r2SCANh gives Ca2H2Te (P-3m1) a cell volume of 106.6 Å³ and a number of formula units Z of 1. SCAN gives ferroelectric LiTaO3 (R3c) a conventional cell volume (hexagonal axes) of 313.9 Å³ and a number of formula units Z of 6. GFN1-xTB (tight binding) gives As2 Ga4 N1 P1 (R3m, no. 160) a unit-cell volume (hexagonal axes, Z = 3) of 499.9 Å³. r²SCAN gives BaRu2Sb2 (I4/mmm) a volume of the conventional unit cell of 246.4 Å³ and a number of formula units Z of 2. rev-vdW-DF2 gives ammonium chloride phase III a unit cell volume (6 atoms) of 55.74 Å³ and a volume per atom of 9.290 Å³. r²SCAN gives F1 Nb2 O7 Ta1 (Pmmn, no. 59) a volume of the unit cell (22 atoms) of 316.4 Å³. r2SCAN+D3 predicts that Ag1 I3 O9 Pd1 (P-1, no. 2) has a unit cell volume of 427.0 Å³, a number of atoms in the cell of 28 and a volume per atom of 15.25 Å³. PBEsol predicts that Co1 Cu2 Ni2 (R3m, no. 160) has a unit cell volume (hexagonal axes, 15 atoms) of 160.7 Å³ and a volume per atom of 10.72 Å³. PBE+D3(BJ) gives S3 Se1 Si2 (Cm, no. 8) a unit-cell volume of 294.6 Å³ and a number of formula units Z of 2. r²SCAN gives Ag2 Cu2 La1 (I4/mmm, no. 139) a unit cell volume (Z = 2) of 193.1 Å³ and a volume per atom of 19.31 Å³. PBEsol gives CsCl-type TmAu a volume of the conventional unit cell (Z = 1) of 42.72 Å³ and a volume per atom of 21.36 Å³. GFN1-xTB (tight binding) predicts that Co3 Pd1 Si4 (R3, no. 146) has a volume of the unit cell (hexagonal axes) of 294.8 Å³ and a number of atoms in the cell of 24. HSEsol predicts that CsB3O5 (caesium triborate) (P212121, no. 19) has a unit-cell volume of 483.1 Å³, a number of formula units Z of 4 and a volume per atom of 13.42 Å³. PBE gives Hf2CSi (R-3m) a conventional cell volume (hexagonal axes, Z = 3) of 187.5 Å³. SCAN+rVV10 predicts that Sc3Ag3TeSe5 (P31m) has a unit cell volume of 266.9 Å³ and a number of atoms in the cell of 12. PBEsol predicts that O1 Sc1 Si1 (R-3m, no. 166) has a unit cell volume (hexagonal axes) of 259.2 Å³ and a number of formula units Z of 6.